{"compound": "MgAl2S4", "space_group": "I-4", "system": "(101) surface", "method": "r2SCAN", "remark": "may be polar", "surface energy [J/m²]": 0.69}
{"compound": "Ca6TiO8", "space_group": "Fm-3m", "system": "(111) surface", "method": "r2SCAN", "surface energy [J/m²]": 1.62}
{"compound": "LiPd2Si", "space_group": "Fm-3m", "system": "(110) surface", "method": "r2SCAN", "surface energy [J/m²]": 1.03}
{"compound": "calcium gallium phosphide CaGa₂P₂", "space_group": "#194", "system": "(10-10) face", "method": "r2SCAN+rVV10", "surface energy [J/m²]": 0.98}